First-principles data

PET-OMAD-S (machine-learned potential) predicts that Ruddlesden-Popper Ba2ZrO4 in I4/mmm, tetragonal has a unit cell volume (Z = 2) of 233.0 Å³. r2SCAN+SOC gives A15 V3Sn a unit cell volume (8 atoms) of 120.2 Å³. optPBE-vdW gives LaAuSe2 in Pc, monoclinic a unit cell volume of 256.9 Å³ and a number of formula units Z of 2. DFT-r2SCAN gives Cs3NiO2(O2)2 in P-1, triclinic a unit cell volume of 451.0 Å³, a number of formula units Z of 2 and a volume per atom of 22.55 Å³. PET-MAD-S 1.6 (machine-learned potential) gives SrAl4S7 in C2/c, monoclinic a unit cell volume (Z = 4) of 1170 Å³ and a volume per atom of 24.38 Å³. DFT-r2SCAN predicts that zeta-Ti4N3 has a unit cell volume (hexagonal axes, 21 atoms) of 224.9 Å³. DFT-r2SCAN gives Y5PtS4 in I4/mmm, tetragonal a unit cell volume (20 atoms) of 438.8 Å³ and a volume per atom of 21.94 Å³. DFT-r2SCAN gives Co2IrSn in P-3 a unit cell volume of 244.8 Å³ and a number of atoms in the cell of 16. r2SCAN+rVV10 predicts that copper zinc silicon selenide in Pnma, orthorhombic has a unit cell volume of 679.4 Å³ and a number of formula units Z of 4. r2SCAN+rVV10 predicts that CePdSn in F-43m, cubic has a unit cell volume of 295.3 Å³ and a number of formula units Z of 4. r2SCAN+rVV10 predicts that Tl4ThTe4 in C2/m has a unit cell volume (18 atoms) of 653.4 Å³. DFT-r2SCAN gives Hf4Mo2Ga3C3 in C2/c, monoclinic a unit cell volume (48 atoms) of 713.8 Å³.